DFT results

According to rev-vdW-DF2, Bi2PTe3I3 in P31m has a cell volume V of 324.3 Å³, a number of atoms in the cell of 9 and a volume per atom of 36.03 Å³.

At the r2SCAN level, Sc5Ir4Ga in P4/mmm shows a unit cell volume (10 atoms) of 170.3 Å³.

According to r2SCAN, La3Au2Sn2 in C2/m has a volume of the conventional unit cell (14 atoms) of 408.2 Å³.

At the PBEsol level, Pb3HgSe2Te2 in Amm2 shows a unit cell volume of 492.8 Å³ and a number of formula units Z of 2.

According to SevenNet-0 (machine-learned potential), Sc2Ti2BiSb in I4mm has a conventional cell volume of 262.8 Å³ and a number of formula units Z of 2.

At the r2SCAN level, Ba2CoSeO6 in Fm-3m shows a unit cell volume (40 atoms) of 505.9 Å³.

At the PBEsol level, Zr2Hg in I4/mmm shows a conventional cell volume (6 atoms) of 130.2 Å³.

According to PBEsol, RbBaSrO6I in R3 has a unit cell volume (hexagonal axes) of 546.7 Å³ and a number of atoms in the cell of 30.